DFT results

Compound & Symmetry & Theory & Formation energy from the elements [eV atom⁻¹] \\
\hline
MoGa2 & Cmcm & r²SCAN+rVV10 & -0.20 \\